Simulation summary

hcp Y (space group P63/mmc) by LAK → DOS within ~0.4 eV of E_F 1.600 states/eV per atom
PbSnIn4Zn2Sr2 (space group P4mm, no. 99), 2 + 2 superlattice by DFT (PBEsol) (remark: doubtful: the k-mesh, or the interpolation on it, may be too coarse) → DOS within ~0.4 eV of E_F 0.302 states/eV per atom